Computed values

r2SCAN predicts that Hf4AlC2P [P-6m2] has an Im ε_inter at ħω = 3 eV of 14 and an Im ε_inter at ħω = 5 eV of 9.0. r2SCAN predicts that K2Pd(IO3)6 [R-3] has a calculated E_g^dir of 2.24 eV and a bandgap calculated with spin–orbit coupling (SOC) of 2.23 eV. r2SCAN predicts that the (10-11) surface of Bi6SeO12 [R-3] (ending in O over Se) has an electron work function of 5.44 eV. GAM predicts that In4N2PSb [P3m1] (biaxially strained by -2% in the (0001) plane) has a lowest optical phonon frequency at Γ (imaginary shown as negative) of 31.90 1/cm. r2SCAN with HSE06 band edges gives oxygen replacing phosphorus (O(P)) in Be2SnGeP4 [I-4] (under the most favorable growth conditions for the defect) a formation energy in the +1 charge state with the Fermi level at the valence band maximum of 3.05 eV, a formation energy in the 0 charge state with the Fermi level at the valence band maximum of 3.46 eV, a formation energy in the -1 charge state with the Fermi level at the valence band maximum of 4.17 eV, a formation energy in the -2 charge state with the Fermi level at the valence band maximum of 5.83 eV and a formation energy in the -3 charge state with the Fermi level at the valence band maximum of 7.76 eV. r2SCAN predicts that La2Au3SnGe4 [P-4m2] has an Im ε_inter at ħω = 0.5 eV of 66, an Im ε_inter at ħω = 0.75 eV of 48, an Im ε_inter at ħω = 1 eV of 39, an Im ε_inter at ħω = 1.25 eV of 33, an Im ε_inter at ħω = 1.5 eV of 28 and an Im ε_inter at ħω = 2 eV of 24. r2SCAN gives ScHf2Rh4Zn [R-3m] a density of states at the Fermi energy including spin-orbit interaction of 0.59 per eV per atom and a cohesion energy calculated with SO coupling of 5.76 eV/atom. r2SCAN predicts that Pd2PtZn6 [C2/c] has an atomic volume of 14.0 Å³/atom.